According to PET-OMat-S (machine-learned potential), WN in F4̄3m has a unit-cell volume (8 atoms) of 101.1 Å³.
According to GGA-PBE, Ta4NbWCN5 in Pm has a cell volume (12 atoms) of 138.5 Å³.